With r²SCAN, we obtain for diffusion of interstitial Ta in boron arsenide (zinc-blende, charge state +1) (remark: this method missed its lab check) a barrier to long-range migration in 3D of 3.12 eV.
With RPA+ on r²SCAN's orbitals, we obtain for diffusion of interstitial H in germanium dioxide (α-quartz, charge state +1) (remark: this method missed its lab check) a barrier to long-range migration in 3D of 0.39 eV.
Calculations on diffusion of interstitial O in gallium arsenide (F-43m) (zinc-blende, charge state 0) with r²SCAN yield an E_mig for 3D diffusion of 1.64 eV.
Calculations on diffusion of interstitial P in gallium nitride (P63mc) (wurtzite, charge state -1) with HSE06 (remark: In r2SCAN a form with the displaced host atom further from the guest, or the host further rearranged, lies up to 0.5 eV below the lowest compact form) yield a migration energy barrier Em parallel to the (0 0 1) plane of 1.66 eV.
With r²SCAN, we obtain for diffusion of interstitial Pd in silicon carbide (3C, charge state +1, unpaired electrons: 1) (remark: this method missed its lab check) a barrier to long-range migration in 3D of 1.50 eV.
With RPA+ on r²SCAN's orbitals, we obtain for diffusion of interstitial Li in silicon (diamond-cubic, charge state +1) a barrier to long-range migration in 3D of 0.63 eV.
With RPA+ on r²SCAN's orbitals, we obtain for Al-vacancy-assisted migration of Al-site Si in alumina (corundum, charge state -2) (remark: this method missed its lab check) an energy barrier for diffusion within the (0 0 1) plane of 2.47 eV.
With HSE06, we obtain for diffusion of interstitial Mo in indium oxide (bixbyite, charge state +3, unpaired electrons: 3) (remark: At the lowest form or the saddle a carrier is only weakly bound, and spreads over much of the supercell; r2SCAN's value in the smaller cell, where this and the later corrections are taken, differs from the larger cell's by 0.21 eV; this method missed its lab check) a barrier to long-range migration in 3D of 2.28 eV.
With RPA+ on r²SCAN's orbitals, we obtain for diffusion of interstitial Li in gallium phosphide (zinc-blende, charge state +1) a barrier to long-range migration in 3D of 0.66 eV.
With RPA+ on HSE06's orbitals, we obtain for diffusion of interstitial Ni in boron nitride (zinc-blende, charge state +2, unpaired electrons: 2) (remark: In earlier runs, with structures that HSE06 relaxed itself, its barrier was 1.55 eV, so r2SCAN's may not suit this or the later methods; this method missed its lab check) a barrier to long-range migration in 3D of 1.38 eV.
With HSE06, we obtain for diffusion of interstitial Ta in tin monoxide (P4/nmm) (tetragonal, charge state +2, unpaired electrons: 1) (remark: r2SCAN's barrier changed by +0.33 eV from the smaller supercell to the larger, so it may not be converged in the cell's size; In r2SCAN a form with the displaced host atom further from the guest, or the host further rearranged, lies up to 0.5 eV below the lowest compact form) a migration energy barrier Em parallel to the (0 0 1) plane of 1.86 eV.
With RPA+ on HSE06's orbitals, we obtain for Ti-vacancy-assisted migration of Ti-site La in titanium dioxide (rutile, charge state -5) (remark: The guest and the vacancy have formal charges of one sign, so they may repel, and be kept together only by the definition; this method missed its lab check) a barrier to long-range migration in 3D of 2.26 eV.
Calculations on diffusion of interstitial H in HZO (ordered ferroelectric, charge state +1) with RPA+ on r²SCAN's orbitals (remark: this method missed its lab check) yield an energy barrier for diffusion within the (0 1 0) plane of 0.88 eV.
With HSE06, we obtain for Cl migration by the vacancy mechanism in MoS2 (bulk 2H, on S's site, paired with a vacancy of S, charge +1) (remark: In r2SCAN, at the highest saddle, a mostly empty level lies below the host's valence edge, so the defect may not quite hold this charge there; this method missed its lab check) an energy barrier for diffusion within the (0 0 1) plane of 3.11 eV.
Calculations on diffusion of interstitial Ni in yttrium oxyfluoride (R-3m) (rhombohedral, charge state +2, unpaired electrons: 2) with r²SCAN (remark: In r2SCAN the search met a form with two or more host atoms on other elements' sites, 2.5 eV under the path's top) yield a migration energy barrier Em parallel to the (0 0 1) plane of 2.97 eV and a migration barrier ΔEm in all three dimensions (upper limit) of 3.31 eV.
With HSE06, we obtain for Cl migration by the interstitial mechanism in InGaAs2 (P-4m2) (ordered zinc-blende, charge +1) a migration energy barrier Em parallel to the (0 0 1) plane of 1.21 eV.
With RPA+ on r²SCAN's orbitals, we obtain for Pt migration by the interstitial mechanism in InP (zinc-blende, charge +1, unpaired electrons: 1) (remark: r2SCAN's gap at that k-point is only 0.33 eV in one structure, and the RPA is unsure at small gaps; The program warned of lost_moment) a barrier to long-range migration in 3D of 0.95 eV.
Calculations on diffusion of interstitial Cl in tungsten disulfide (bulk 2H, charge state -1) with RPA+ on HSE06's orbitals (remark: r2SCAN's barrier changed by -0.32 eV from the smaller supercell to the larger, so it may not be converged in the cell's size; r2SCAN's value in the smaller cell, where this and the later corrections are taken, differs from the larger cell's by 0.30 eV; The program warned of gap_may_close; this method missed its lab check) yield an energy barrier for diffusion within the (0 0 1) plane of 1.50 eV.
Calculations on Sr vacancy (V_Sr) diffusion in strontium titanate (tetragonal, charge state -2) with HSE06 (remark: In 80 sites r2SCAN's value is 4.28 eV, so it may not be converged with the cell's size; r2SCAN's value in the smaller cell, where this and the later corrections are taken, differs from the larger cell's by 0.20 eV; not checked against measurements) yield a migration barrier for the second-shortest hop (3.91 Å) of 3.88 eV.
With HSE06, we obtain for diffusion of interstitial As in yttrium oxide (bixbyite, charge state -1) (remark: this method missed its lab check) a barrier to long-range migration in 3D of 1.21 eV.
Calculations on diffusion of interstitial Co in lithium tantalate (R3c) (rhombohedral, charge state +1, unpaired electrons: 2) with HSE06 yield a migration energy barrier Em parallel to the (0 0 1) plane of 1.07 eV.
With RPA+ on r²SCAN's orbitals, we obtain for O-vacancy-assisted migration of O-site S in hafnium silicate (zircon-type, charge state 0) (remark: At the highest saddle the closed shell isn't the lowest electronic state; this method missed its lab check) a barrier to long-range migration in 3D of 4.28 eV.
With CCSD(T) embedded in RPA+, we obtain for diffusion of interstitial Br in aluminum nitride (wurtzite, charge state +1) (remark: In r2SCAN another form that isn't compact lies up to 0.2 eV below the one that the barrier counts from; this method missed its lab check) a barrier to long-range migration in 3D of 1.66 eV.
Calculations on diffusion of interstitial Pt in BaPt5 (P6/mmm) (path: the easiest) with r²SCAN on a learned potential's paths yield an activation barrier for hopping of 1.57 eV.